Simulation summary

r2SCAN meta-GGA gives glassy iron-titanium-boron-phosphorus (61 at.% Fe, 9 at.% Ti, 7 at.% B and 23 at.% P) (remark: a learned potential made the glass) a vibrational entropy at 300 K of 3.22 k_B per atom and a zero-point energy of 44.5 meV/atom. r2SCAN meta-GGA predicts that glassy zirconium-copper-phosphorus (68 at.% Zr, 14 at.% Cu and 18 at.% P) (remark: a learned potential made the glass) has a vibrational entropy at 300 K of 4.15 k_B per atom and a zero-point energy of 31.2 meV/atom.